First-principles data

Crystal  Space group  Method  Result
GeHf3O8  C2  PBEsol  cell volume V (24 atoms) 659.3 Å³; volume per atom 27.47 Å³
Hg3SSe2  P3m1  PBEsol  unit cell volume 332.1 Å³; number of atoms in the cell 12
HfZr2S6  C2/m  PBE+D3(BJ)  unit cell volume (Z = 2) 389.9 Å³
Ni4Zn  R-3m  MACE-MPA-0 (machine-learned potential)  unit-cell volume (hexagonal axes) 170.6 Å³; number of formula units Z 3
Ga4As3Sb  P-43m  PBEsol  unit cell volume 193.0 Å³; number of formula units Z 1
rock-salt RbCl  Fm-3m  AM05  volume of the unit cell (8 atoms) 295.4 Å³
MgB2O4  C2/c  r2SCAN  volume of the conventional unit cell (Z = 4) 219.0 Å³
Sr2Mg2ZnAu3In4  Cm  r2SCAN  cell volume (Z = 2) 579.9 Å³
Pb2ZnSn2Te5  P4mm  r2SCAN  volume of the conventional unit cell 309.0 Å³; number of formula units Z 1
CaMgO2  R-3m  r²SCAN+rVV10  unit-cell volume (hexagonal axes, Z = 3) 136.7 Å³
WSi2N4  P6_3/mmc  r2SCAN  unit-cell volume (14 atoms) 147.0 Å³
Sr4GeAs4  P-43n  r²SCAN+rVV10  volume of the conventional unit cell 2089 Å³; number of atoms in the cell 72
H4Pb2CuO4I2  P4mm  PBEsol  unit-cell volume (Z = 1) 219.9 Å³; volume per atom 16.92 Å³
ilmenite-type NaNbO3  -  MACE-MPA-0 (machine-learned potential)  unit-cell volume (hexagonal axes) 405.8 Å³; number of atoms in the cell 30
Pt2Nb4N3  R-3m  r2SCAN  conventional cell volume (hexagonal axes, Z = 3) 338.9 Å³
YTi6Cl16  Pnnm  r²SCAN+rVV10  conventional cell volume (Z = 2) 997.7 Å³; volume per atom 21.69 Å³